Computed values

[r2SCAN meta-GGA] Li2PbSiSe2S2 (C2): n-type DOS effective mass = 1.6 m_0, effective density of states in the conduction band at 300 K = 5.2e+19 per cm³, energy separation between the two lowest conduction bands = 0.53 eV, hole effective mass = 0.64 m_0, hole density-of-states effective mass = 1.3 m_0, N_V (300 K) = 3.8e+19 per cm³
[r²SCAN+U+rVV10] (NH4)2TiF5 (Pnma): n-type DOS effective mass = 15 m_0, effective density of states in the conduction band at 300 K = 1.5e+21 per cm³, energy separation to the next conduction band of the same spin = 0.00 eV, ΔE from CBM to opposite-spin CBM = 0.65 eV, hole effective mass = 13 m_0, hole density-of-states effective mass = 11 m_0